Computed values

Within r²SCAN, ordered VFeCoGa₀.₅Al₀.₅ (P4̄m2, No. 115) is found to have a worst-axis resistivity scaling figure of merit ρ0 × λ of 21.8 ×10⁻¹⁶ Ω m².
LaPtCuGa (R3m) was studied in MACE-MPA-0 (machine-learned potential) (remark: without LO-TO splitting), where its highest phonon wavenumber at q = 0 (without LO–TO splitting) equals 186 cm^-1.
Within r²SCAN, Zn₄Ni₁₅Hf (P4/mmm, No. 123) is found to have a shortest Ni–Ni bond length of 2.48 angstrom, a Ni–Zn nearest-neighbor distance of 2.48 angstrom and a Hf–Ni nearest-neighbor distance of 2.54 angstrom.
Within HSE, interstitial H in Y6MoO12 (R-3) (remark: further charges may be stable) is found to have a transition level ε(+1/0) measured from the VBM of 2.92 eV and a transition level ε(+1/0) measured down from the CBM of 0.93 eV.
In₃Rh₂NiZr₂Hf (Amm2, No. 38) was studied in r²SCAN, where its Rh-site Vzz equals 15.0 ×10²¹ V/m² and its EFG asymmetry (Rh) equals 0.04.
Co₂O₅As (Pnnm, No. 58) was studied in r2SCAN+U, where its energy separation to the next valence band of the same spin equals 0.22 eV.
N-type carriers in D022 Al₃Nb was studied in r2SCAN+SOC (remark: The undoped crystal's own electrons and holes change the coefficient by 10 μV/K or more up to 10²⁰ per cm³ at 300 K, up to 10²⁰ at 600 K and up to 10²¹ at 900 K, and the second set's often at heavier doping and lower temperature too. Those values, of which some even have their sign reversed, hang on the overlap, and on giving electrons and holes the same relaxation time. HSE06 gives these bands no gap), where its Seebeck coefficient at 300 K and a carrier concentration of 1e+18 cm⁻³ equals 1 μV K⁻¹, its Seebeck coefficient at 300 K and a carrier concentration of 1e+19 cm⁻³ equals 1 μV K⁻¹, its Seebeck coefficient at 300 K and a carrier concentration of 1e+20 cm⁻³ equals -1 μV K⁻¹ and its Seebeck coefficient at 300 K and a carrier concentration of 1e+21 cm⁻³ equals -14 μV K⁻¹.
A neutral vacancy on the Cu sublattice in CuNiY₂C (P4/mmm, No. 123) (30 atoms per supercell, pure elements as reference) was studied in r²SCAN, where its E_f equals 0.45 eV.